DFT results

Q: What does r²SCAN give for Sn₅Rh₃Ho₂ (space group #36)?
A: The cell volume is 832.8 Å³ and the number of atoms in the cell is 40.

Task: estimate the PBEsol result for Al₂Hg₂SeTe₃ (space group #5).
Answer: cell volume 455.7 Å³ and number of formula units Z 2

Task: estimate the PBE0 result for Nb₂Mg₃O₈ (space group #64).
Answer: cell volume (Z = 4) 624.0 Å³

Q: What does vdW-DF give for Na3LiI4 (space group P-43m)?
A: The cell volume is 348.1 Å³, the number of atoms in the cell is 8 and the volume per atom is 43.52 Å³.

Q: What does r²SCAN give for CeRbS₂ (space group #166)?
A: The cell volume (hexagonal axes, Z = 3) is 360.5 Å³.

Task: estimate the r²SCAN result for PbGe (space group F-43m).
Answer: cell volume (8 atoms) 257.8 Å³ and volume per atom 32.23 Å³

Task: estimate the r²SCAN result for Pt₃V (space group #194).
Answer: cell volume 117.8 Å³ and number of atoms in the cell 8

Task: estimate the MACE-MPA-0 (machine-learned potential) result for Au2HgGeS4 (space group I-42m).
Answer: cell volume (16 atoms) 374.0 Å³

Q: What does r²SCAN give for Al₅BeZn₅Mg₄Li₄NaTe₂₀ (space group #1)?
A: The cell volume (Z = 1) is 1215 Å³.

Task: estimate the r²SCAN result for AuGa₃Ag₁₂ (space group #42).
Answer: cell volume 1089 Å³, number of atoms in the cell 64 and volume per atom 17.01 Å³

Q: What does r²SCAN give for InPt₂Th₂ (space group #127)?
A: The cell volume (Z = 2) is 241.2 Å³.

Task: estimate the HSE06 result for AlCu₂Pt₂ (space group #166).
Answer: cell volume (hexagonal axes, Z = 3) 208.7 Å³ and volume per atom 13.91 Å³

Q: What does r²SCAN give for Ta₂Zr₃C₂N₂ (space group #164)?
A: The cell volume (9 atoms) is 116.0 Å³.

Q: What does PBE0 give for Lu₄B₂O₉ (space group #14)?
A: The cell volume (60 atoms) is 681.0 Å³.

Task: estimate the PBEsol result for BeLiAs (space group #129).
Answer: cell volume (6 atoms) 85.86 Å³

Q: What does optB86b-vdW give for L10 PtCo (space group #123)?
A: The cell volume (2 atoms) is 26.40 Å³.

Q: What does r²SCAN give for Al₃Pd₂Y (space group #191)?
A: The cell volume (Z = 1) is 104.6 Å³.

Task: estimate the PET-OMat-S (machine-learned potential) result for marcasite LiO2 (space group Pnnm).
Answer: cell volume (Z = 2) 54.90 Å³

Task: estimate the PET-OMat-S (machine-learned potential) result for DyS (space group Fm-3m) (remark: not the ground state).
Answer: cell volume (Z = 4) 168.0 Å³

Task: estimate the PBEsol result for RbBrF₂ (space group #166).
Answer: cell volume (hexagonal axes) 323.7 Å³ and number of formula units Z 3

Task: estimate the HISS result for Al₂Nb (space group #59).
Answer: cell volume 101.1 Å³, number of formula units Z 2 and volume per atom 16.85 Å³

Q: What does r²SCAN give for ThWB4 (space group Cmmm)?
A: The cell volume (24 atoms) is 272.8 Å³.

Q: What does HSE06 give for TaCrBa₂SO₅ (space group #107) (remark: not the ground state)?
A: The cell volume (Z = 2) is 294.4 Å³.

Task: estimate the PBEsol result for AlIn₂SbAs₂ (space group #44).
Answer: cell volume (Z = 2) 341.2 Å³